Calculated properties

* HoPdBi [F-43m], Te_Bi, in the growth regime where the defect forms most readily: r2SCAN with HSE06 band edges formation energy with Fermi level in mid gap 0.66 eV
* Sr2MgAsP [Cmc21]: HSE06 calculated least direct gap 2.19 eV, calculated band gap with spin-orbit coupling 1.93 eV